DFT results

We ran r²SCAN+rVV10 on monoclinic La4As2PSe in P2/m, #10 and found that its unit-cell volume (Z = 1) is 229.0 Å³.
We ran DFT (r2SCAN) on rhombohedral LiTbSe2 in R-3m, #166 and found that its unit cell volume (hexagonal axes, 12 atoms) is 280.1 Å³ and its volume per atom is 23.34 Å³.
When tetragonal LiLaRu2O6 in P4/mmm, #123 is calculated with SevenNet-l3i5 (machine-learned potential), the unit-cell volume is 123.2 Å³, the number of atoms in the cell is 10 and the volume per atom is 12.32 Å³.
When Na2TiSiS5 in Cmc21 is calculated with DFT (r2SCAN), the conventional cell volume is 753.1 Å³ and the number of atoms in the cell is 36.
When cubic Mo in Im-3m, #229 is calculated with PET-OMat-S (machine-learned potential), the volume of the conventional unit cell is 31.58 Å³, the number of atoms in the cell is 2 and the volume per atom is 15.79 Å³.
When tetragonal CuO in P42/mmc, #131 is calculated with DFT (r2SCAN), the volume of the unit cell is 42.94 Å³ and the number of formula units Z is 2.
We ran DFT (PBEsol) on BiAsO4 in P21/c and found that its cell volume (Z = 4) is 321.1 Å³ and its volume per atom is 13.38 Å³.
When rhombohedral CaNi2Cd in R-3m, #166 is calculated with MACE-MPA-0 (machine-learned potential), the unit cell volume (hexagonal axes) is 242.0 Å³ and the number of atoms in the cell is 12.
When monoclinic InGaSe2 in C2/c, #15 is calculated with MACE-MPA-0 (machine-learned potential), the unit cell volume is 452.7 Å³ and the number of atoms in the cell is 16.
We ran hybrid DFT (HSE06) on tetragonal RuIn3 in P42/mnm, #136 and found that its conventional cell volume is 357.0 Å³, its number of atoms in the cell is 16 and its volume per atom is 22.31 Å³.
We ran DFT (r2SCAN) on hexagonal Pr3MnBi5 in P63/mcm, #193 and found that its cell volume is 534.4 Å³, its number of atoms in the cell is 18 and its volume per atom is 29.69 Å³.
We ran WC on monoclinic In6As5Sb in Cm, #8 and found that its volume of the unit cell is 710.0 Å³ and its number of formula units Z is 2.
We ran DFT (PBE) on LiAg3Ir2O6 in C2/m and found that its unit cell volume is 313.2 Å³ and its number of atoms in the cell is 24.
When Sn8Si7C in R3m is calculated with PET-OMat-S (machine-learned potential), the cell volume V (hexagonal axes) is 1269 Å³ and the number of formula units Z is 3.
When monoclinic MgGaAt5 in C2/m, #12 is calculated with r²SCAN+rVV10, the volume of the conventional unit cell is 1237 Å³, the number of atoms in the cell is 28 and the volume per atom is 44.17 Å³.
When tetragonal K4Au3F13 in P4/m, #83 is calculated with DFT (r2SCAN), the conventional cell volume (Z = 1) is 336.4 Å³.